DFT results

[r2SCAN meta-GGA] orthorhombic SrY2GeN4 in Cmcm: elastic constant C44 = 61.5 GPa, elastic constant C55 = 92.8 GPa, elastic constant C66 = 78.8 GPa
[r2SCAN+U] NiMn4O8 in C2/m: elastic constant C11 = 137 GPa, elastic constant C12 = 45.1 GPa, elastic constant C13 = 21.3 GPa, elastic constant C22 = 363 GPa, elastic constant C23 = 66.3 GPa, elastic constant C33 = 214 GPa
[r2SCAN meta-GGA] monoclinic FeRh6Al in C2/m: elastic constant C46 = 4.1 GPa
[r2SCAN+U+rVV10] CsCrCl3 in C2/c: elastic constant C46 = 0.4 GPa
[r2SCAN meta-GGA] CuS3O9 in Cc: elastic constant C11 = 45.1 GPa, elastic constant C12 = 32.8 GPa, elastic constant C13 = 31.5 GPa, elastic constant C22 = 56.6 GPa, elastic constant C23 = 30.5 GPa, elastic constant C33 = 41.3 GPa
[r2SCAN+rVV10] orthorhombic CrSbTe3 in Pnma: elastic constant C11 = 45.5 GPa, elastic constant C12 = 25.7 GPa, elastic constant C13 = 22.7 GPa, elastic constant C22 = 82.3 GPa, elastic constant C23 = 16.8 GPa, elastic constant C33 = 49.3 GPa
[r2SCAN meta-GGA] orthorhombic Ba2Y3Si2O8F5 in Pba2: elastic constant C11 = 172 GPa, elastic constant C12 = 74.6 GPa, elastic constant C13 = 66.2 GPa, elastic constant C22 = 190 GPa, elastic constant C23 = 72.9 GPa, elastic constant C33 = 116 GPa
[r2SCAN meta-GGA] monoclinic MnFeS3 in P2_1/m: elastic constant C11 = 97.8 GPa, elastic constant C12 = 27.8 GPa, elastic constant C13 = 33.8 GPa, elastic constant C22 = 121 GPa, elastic constant C23 = 29.0 GPa, elastic constant C33 = 116 GPa
[r2SCAN+rVV10] monoclinic Sr2Sn(OH)8 in P2_1/c: elastic constant C46 = 2.0 GPa
[r2SCAN meta-GGA] trigonal Ca3Ni2Zn2P4 in P-3m1: elastic constant C11 = 176 GPa, elastic constant C12 = 59.2 GPa, elastic constant C13 = 44.4 GPa, elastic constant C33 = 124 GPa, elastic constant C44 = 41.4 GPa, elastic constant C14 = -3.7 GPa
[r2SCAN+rVV10] monoclinic C14H16CdN2O6S in C2/c: elastic constant C11 = 54.0 GPa, elastic constant C12 = 13.6 GPa, elastic constant C13 = 9.5 GPa, elastic constant C22 = 63.7 GPa, elastic constant C23 = 12.5 GPa, elastic constant C33 = 45.4 GPa
[r2SCAN meta-GGA] monoclinic Ca5Zn4 in C2/m: elastic constant C11 = 32.7 GPa, elastic constant C12 = 32.1 GPa, elastic constant C13 = 20.6 GPa, elastic constant C22 = 37.9 GPa, elastic constant C23 = 31.0 GPa, elastic constant C33 = 43.5 GPa